AgTi2 (I4/mmm, no. 139) was studied in HISS, where its mean atomic volume equals 17.0 Å³/atom.

Within HSE, SnCu2BeSeS3 (P1, no. 1) (at 10 GPa) is found to have a mean atomic volume of 17.4 Å³/atom.

Cd2Ga3P3Se2 (Imm2) was studied in r²SCAN+rVV10, where its mean atomic volume equals 22.9 Å³/atom.

BiScS3 (P2_1/m, no. 11) was studied in HSE, where its mean atomic volume equals 26.1 Å³/atom.

CdZnSiF8 (Cm, no. 8) was studied in HSE, where its mean atomic volume equals 11.6 Å³/atom.

Within PET-OMat-S (machine-learned potential), Mg2HfZrN4 (P2/m) is found to have a mean atomic volume of 11.5 Å³/atom.

Within GGA-PBEsol, ordered In0.25Al0.75Sb (Pmm2, no. 25) is found to have a mean atomic volume of 30.4 Å³/atom.

TaRbH6 (Pmmm, no. 47) (at 2.5 GPa) was studied in rVV10, where its mean atomic volume equals 11.2 Å³/atom.